Crystal & Space group & Functional & Result & experiment \\
\hline
Fe2Ni5Pd5 & C2/m & DFT-r2SCAN & energy above the convex hull 52 meV per atom; E_coh per atom 4.49 eV atom⁻¹; density of states at the Fermi level 0.65 per eV per atom; unenhanced Sommerfeld coefficient γ 18.2 mJ/(mol K²); mass density 10.18 g/cm^3 & - \\
Al3CuHf2 & R-3m & DFT-r2SCAN & energy above the convex hull 0.0 meV per atom; E_coh per atom 5.07 eV atom⁻¹; density of states at the Fermi level 0.58 per eV per atom; unenhanced Sommerfeld coefficient γ 8.16 mJ/(mol K²); mass density 8.46 g/cm^3; formation energy per atom including spin-orbit coupling -0.503 eV atom⁻¹ & - \\
Mo5TaW2 & I4/mmm & DFT-r2SCAN & energy above the convex hull 6 meV per atom; E_coh per atom 6.58 eV atom⁻¹; density of states at the Fermi level 0.48 per eV per atom; unenhanced Sommerfeld coefficient γ 8.96 mJ/(mol K²); mass density 13.38 g/cm^3; formation energy per atom including spin-orbit coupling -0.069 eV atom⁻¹ & - \\
LaSiTc & P4/nmm & DFT-r2SCAN & energy above the convex hull 0.0 meV per atom; E_coh per atom 5.59 eV atom⁻¹; density of states at the Fermi level 0.52 per eV per atom; unenhanced Sommerfeld coefficient γ 3.69 mJ/(mol K²); mass density 6.67 g/cm^3 & - \\
O2Ta & I41/amd & DFT-r2SCAN & energy above the convex hull 113 meV per atom; E_coh per atom 7.32 eV atom⁻¹; density of states at the Fermi level 0.21 per eV per atom; unenhanced Sommerfeld coefficient γ 1.50 mJ/(mol K²); mass density 10.04 g/cm^3; formation energy per atom including spin-orbit coupling -2.773 eV atom⁻¹ & O2Ta (tetragonal, P42/mnm): density 10 g/cm³ (298 K) \\
SrCr2As2 & I4/mmm & DFT-r2SCAN & energy above the convex hull 0.0 meV per atom; E_coh per atom 3.61 eV atom⁻¹; density of states at the Fermi level 0.51 per eV per atom; unenhanced Sommerfeld coefficient γ 6.00 mJ/(mol K²); mass density 5.43 g/cm^3 & - \\
RuSc2Sn & P4/mmm & DFT-r2SCAN & energy above the convex hull 34 meV per atom; E_coh per atom 5.05 eV atom⁻¹; density of states at the Fermi level 0.28 per eV per atom; unenhanced Sommerfeld coefficient γ 2.68 mJ/(mol K²); mass density 6.52 g/cm^3; formation energy per atom including spin-orbit coupling -0.645 eV atom⁻¹ & - \\
MoP & P-6m2 & DFT-r2SCAN & entropy at 298.15 K 41.28 J/(mol K) & - \\